Simulation summary

r²SCAN + spin-orbit coupling run on AgOCN [P21/m], electrons in the conduction band finished: Seebeck coefficient at 600 K (doping 1e+18 per cm³) = -688 μV/K, Seebeck coefficient at 600 K (doping 1e+19 per cm³) = -490 μV/K, Seebeck coefficient at 600 K (doping 1e+20 per cm³) = -297 μV/K, Seebeck coefficient at 600 K (doping 1e+21 per cm³) = -131 μV/K
r²SCAN+rVV10 run on vacancy-ordered double perovskite Cs2TiCl6 finished: mean phonon frequency (Cs) = 59 cm-1, mean phonon frequency (Ti) = 243 cm-1, mean phonon frequency (Cl) = 167 cm-1